Calculated properties

Task: estimate the r²SCAN result for Ac2SnS5 [Pbam].
Answer: Sn–S nearest-neighbor distance 2.56 angstrom and Ac–S nearest-neighbor distance 2.93 angstrom

Task: estimate the r²SCAN result for Mg4In2Sn3 [P-1].
Answer: Mg–In nearest-neighbor distance 3.11 angstrom and Mg–Sn nearest-neighbor distance 3.11 angstrom

Q: What does r2SCAN+rVV10 give for C12H8FeMoN2O4 [P21/m]?
A: The H–C nearest-neighbor distance is 1.08 angstrom, the N–C nearest-neighbor distance is 1.33 angstrom, the nearest-neighbour spacing d(C–C) is 1.36 angstrom, the Mo–O nearest-neighbor distance is 1.72 angstrom and the Fe–O nearest-neighbor distance is 1.95 angstrom.

Task: estimate the r²SCAN result for CeCuPb [P63/mmc].
Answer: Cu–Pb nearest-neighbor distance 2.67 angstrom and Ce–Cu nearest-neighbor distance 3.36 angstrom

Task: estimate the r²SCAN result for SrTiSiO5 [C2/c].
Answer: Si–O nearest-neighbor distance 1.64 angstrom, Ti–O nearest-neighbor distance 1.86 angstrom and Sr–O nearest-neighbor distance 2.41 angstrom

Q: What does r2SCAN+rVV10 give for Sc2CF2 [P-3m1]?
A: The Sc–F nearest-neighbor distance is 2.19 angstrom and the Sc–C nearest-neighbor distance is 2.28 angstrom.

Q: What does r²SCAN give for Y4SiAs2Se [I-4m2]?
A: The Y–As nearest-neighbor distance is 2.87 angstrom, the Y–Si nearest-neighbor distance is 2.90 angstrom and the Y–Se nearest-neighbor distance is 2.91 angstrom.

Task: estimate the r²SCAN result for Rh7Ir3 [C2/m].
Answer: Rh–Ir nearest-neighbor distance 2.67 angstrom and nearest-neighbour spacing d(Rh–Rh) 2.69 angstrom

Task: estimate the r²SCAN result for LaBiO3 [P21/m].
Answer: Bi–O nearest-neighbor distance 2.05 angstrom and La–O nearest-neighbor distance 2.38 angstrom

Task: estimate the r2SCAN+rVV10 result for Tl2U2HfSe6 [C2/m].
Answer: Hf–Se nearest-neighbor distance 2.70 angstrom, U–Se nearest-neighbor distance 2.91 angstrom and Tl–Se nearest-neighbor distance 3.23 angstrom

Q: What does r2SCAN+rVV10 give for FrAgThS3 [Cmcm]?
A: The Ag–S nearest-neighbor distance is 2.51 angstrom, the Th–S nearest-neighbor distance is 2.81 angstrom and the Fr–S nearest-neighbor distance is 3.56 angstrom.

Task: estimate the r²SCAN result for KIr2GeP [I4mm].
Answer: Ir–P nearest-neighbor distance 2.31 angstrom, Ir–Ge nearest-neighbor distance 2.48 angstrom and K–P nearest-neighbor distance 3.46 angstrom

Task: estimate the r²SCAN result for La2Ni12Si7 [P-6].
Answer: Ni–Si nearest-neighbor distance 2.20 angstrom, La–Ni nearest-neighbor distance 3.00 angstrom and La–Si nearest-neighbor distance 3.06 angstrom

Q: What does r²SCAN give for La3Ir2Ga3 [Cmcm]?
A: The Ir–Ga nearest-neighbor distance is 2.55 angstrom, the La–Ga nearest-neighbor distance is 3.09 angstrom and the La–Ir nearest-neighbor distance is 3.11 angstrom.

Q: What does r2SCAN+rVV10 give for C20H10N4O4 [Cmce]?
A: The C–H nearest-neighbor distance is 1.08 angstrom, the C–O nearest-neighbor distance is 1.21 angstrom, the C–N nearest-neighbor distance is 1.34 angstrom and the nearest-neighbour spacing d(C–C) is 1.39 angstrom.

Q: What does r²SCAN give for MgZr3Pd12 [P4/mmm]?
A: The Zr–Pd nearest-neighbor distance is 2.74 angstrom, the nearest-neighbour spacing d(Pd–Pd) is 2.81 angstrom and the Mg–Pd nearest-neighbor distance is 2.82 angstrom.

Task: estimate the r²SCAN result for Ca2Ni4ZnP3 [P-4m2].
Answer: Ni–P nearest-neighbor distance 2.23 angstrom, Ni–Zn nearest-neighbor distance 2.33 angstrom and Ca–P nearest-neighbor distance 2.99 angstrom

Task: estimate the r²SCAN result for Ca4Co3C5 [P-1].
Answer: nearest-neighbour spacing d(C–C) 1.30 angstrom, Co–C nearest-neighbor distance 1.82 angstrom and Ca–C nearest-neighbor distance 2.56 angstrom

Q: What does r²SCAN give for Ba5Ga5Pb [P-6m2]?
A: The nearest-neighbour spacing d(Ga–Ga) is 2.67 angstrom, the Ba–Ga nearest-neighbor distance is 3.47 angstrom and the Ba–Pb nearest-neighbor distance is 3.47 angstrom.

Task: estimate the r2SCAN+rVV10 result for C30H44N2O4 [P-1].
Answer: C–H nearest-neighbor distance 1.08 angstrom, C–N nearest-neighbor distance 1.27 angstrom, C–O nearest-neighbor distance 1.35 angstrom and nearest-neighbour spacing d(C–C) 1.38 angstrom

Q: What does r²SCAN give for BaZn2Sn2O7 [I4/mmm]?
A: The Sn–O nearest-neighbor distance is 2.02 angstrom, the Zn–O nearest-neighbor distance is 2.09 angstrom and the Ba–O nearest-neighbor distance is 2.94 angstrom.

Q: What does r²SCAN give for CuMg2WO6 [P21/c]?
A: The Cu–O nearest-neighbor distance is 1.84 angstrom, the W–O nearest-neighbor distance is 1.89 angstrom and the Mg–O nearest-neighbor distance is 2.02 angstrom.

Task: estimate the r²SCAN result for K3PH6 [Cmc21].
Answer: nearest-neighbour spacing d(H–H) 0.75 angstrom, P–H nearest-neighbor distance 1.42 angstrom and K–H nearest-neighbor distance 2.67 angstrom

Task: estimate the r²SCAN result for cadmium diphosphide [P21/c].
Answer: nearest-neighbour spacing d(P–P) 2.19 angstrom and Cd–P nearest-neighbor distance 2.54 angstrom

Q: What does r²SCAN give for TiW4 [C2/m]?
A: The nearest-neighbour spacing d(W–W) is 2.72 angstrom and the Ti–W nearest-neighbor distance is 2.73 angstrom.

Task: estimate the r²SCAN result for ScZr3Ru4 [Pmmm].
Answer: Zr–Ru nearest-neighbor distance 2.77 angstrom and Sc–Ru nearest-neighbor distance 2.81 angstrom

Q: What does r2SCAN+rVV10 give for RbTlCuCl5 [C2/c]?
A: The Cu–Cl nearest-neighbor distance is 2.26 angstrom, the Tl–Cl nearest-neighbor distance is 2.61 angstrom and the Rb–Cl nearest-neighbor distance is 3.19 angstrom.

Q: What does r²SCAN give for VMoRhIr [Pmmm]?
A: The Mo–Ir nearest-neighbor distance is 2.70 angstrom and the V–Rh nearest-neighbor distance is 2.70 angstrom.

Task: estimate the r²SCAN result for La3MgCo [Pm-3m].
Answer: La–Co nearest-neighbor distance 2.70 angstrom and La–Mg nearest-neighbor distance 3.81 angstrom

Q: What does r2SCAN+rVV10 give for t-tellurium?
A: The nearest-neighbour spacing d(Te–Te) is 2.85 angstrom.

Task: estimate the r²SCAN result for TiCoSn [Pnma].
Answer: Ti–Co nearest-neighbor distance 2.52 angstrom and Co–Sn nearest-neighbor distance 2.57 angstrom

Q: What does r2SCAN+rVV10 give for TeAt2 [P1]?
A: The nearest-neighbour spacing d(Te–Te) is 2.81 angstrom, the Te–At nearest-neighbor distance is 2.88 angstrom and the nearest-neighbour spacing d(At–At) is 3.30 angstrom.